Computed values

Q: What does r2SCAN+U+rVV10 give for iron vanadium oxide (Fe3VO6) in No. 33?
A: The volume of the conventional unit cell (Z = 4) is 423.6 Å³ and the volume per atom is 10.59 Å³.

Task: estimate the PBEsol result for Ta6MoW4Ir intermetallic in No. 44.
Answer: volume of the conventional unit cell (Z = 2) 392.2 Å³

Task: estimate the r2SCAN result for Ca3Pt4Al7 intermetallic in No. 12.
Answer: volume of the conventional unit cell (28 atoms) 516.9 Å³ and volume per atom 18.46 Å³

Task: estimate the vdW-DF3-opt1 result for ordered ScTa0.5Nb0.5O4 in No. 2.
Answer: volume of the conventional unit cell 141.5 Å³ and number of atoms in the cell 12